{"formula": "tetragonal Zn3P2S8", "sg": "P-4n2", "case": "Cl-for-S substitution (Cl_S), site 8i at 0.03 0.24 0.37, in the growth that favours it most", "xc": "r2SCAN with HSE06 band edges", "remark": "further charges may be stable", "formation energy ΔEf with the Fermi level at the center of the bandgap [eV]": 1.47}
{"formula": "chloranil (C6Cl4O2)", "xc": "HLE16", "remark": "doubtful", "mh* (harmonic average over directions) [m_0]": 4.353}
{"formula": "monoclinic NdSBr(100) surface", "sg": "P2_1/c", "case": "Br termination above Nd, from the bulk band edges", "xc": "r2SCAN+rVV10", "remark": "4f levels left out", "surface ionization energy [eV]": 6.60}
{"formula": "Be2HgZnS4", "sg": "Cm", "xc": "r²SCAN", "theoretical bandgap energy [eV]": 2.17}
{"formula": "hexagonal aluminum monoselenide (AlSe)", "sg": "P6_3/mmc", "xc": "AMSET without the carriers' screening of phonons (r2SCAN's bands fitted to HSE06's, with spin-orbit coupling)", "μn at 600 K from AMSET [cm² V⁻¹ s⁻¹]": 46, "n-type PF_max at 600 K calculated with AMSET [μW/(cm K²)]": 21.5, "AMSET-predicted Seebeck coefficient α at 600 K for 10¹⁹ cm⁻³ electron doping [μV K⁻¹]": -402, "maximum figure of merit zT under electron doping at 600 K using an assumed lattice thermal conductivity": 0.82, "AMSET electron mobility along the second-best axis at 600 K [cm² V⁻¹ s⁻¹]": 46, "intrinsic electron–polar-phonon scattering rate at 600 K [per ps]": 74.8}
{"formula": "monoclinic YPbRbTe3", "sg": "P2_1/m", "xc": "r2SCAN+rVV10", "average partial charge on rubidium by Bader partitioning [e]": 0.80, "average partial charge on lead by Bader partitioning [e]": 0.47, "average partial charge on yttrium by Bader partitioning [e]": 1.87, "average partial charge on tellurium by Bader partitioning [e]": -1.05}
{"formula": "monoclinic Li2Ni3P4O14", "sg": "P2_1/c", "xc": "HSE06", "theoretical bandgap energy [eV]": 5.57}
{"formula": "triclinic Al2Y3Ge4", "sg": "P-1", "xc": "r²SCAN", "Re(ε) at 633 nm": 3.8, "imaginary part of the dielectric function at 633 nm": 26}